Calculated properties

With r²SCAN+U, we obtain for cesium manganese oxide (Cs3Mn5O12) (P1) a calculated smallest direct gap of 0.74 eV.